Simulation summary

According to HSE06+D3(BJ), rhombohedral GeSbTe3 (space group R-3) has a unit cell volume (hexagonal axes) of 900.4 Å³ and a number of atoms in the cell of 30.
According to SevenNet-0 (machine-learned potential), BaSbO3 (space group R-3) has a cell volume (hexagonal axes, 30 atoms) of 471.4 Å³.
According to r2SCAN, monoclinic Cd4SnGeO8 (space group C2/m) has a volume of the unit cell of 373.2 Å³, a number of formula units Z of 2 and a volume per atom of 13.33 Å³.
According to PBEsol, tetragonal V4GaGe (space group P4/mmm) has a unit cell volume of 80.06 Å³ and a number of atoms in the cell of 6.